Calculated properties

Ni2Bi3Te [C2/m] by DFT-r2SCAN => partial DOS of Ni 3d states at E_F per eV and Ni atom 0.40, partial DOS of Bi 6s states at E_F per eV and Bi atom 0.023, partial DOS of Bi 6p states at E_F per eV and Bi atom 0.32, partial DOS of Te 5s states at E_F per eV and Te atom 0.024, partial DOS of Te 5p states at E_F per eV and Te atom 0.31
CaPtIn3 [I4mm] by DFT-r2SCAN => partial DOS of Ca 3d states at E_F per eV and Ca atom 0.33, partial DOS of Pt 5d states at E_F per eV and Pt atom 0.29, partial DOS of In 5s states at E_F per eV and In atom 0.060, partial DOS of In 5p states at E_F per eV and In atom 0.46